Simulation summary

LiVO3·H2O (P21/m)
functional: r2SCAN+rVV10
unit cell volume: 143.2 Å³
number of atoms in the cell: 16

orthorhombic FePtPdNi (No. 47)
functional: SevenNet-0 (machine-learned potential)
unit cell volume (4 atoms): 54.19 Å³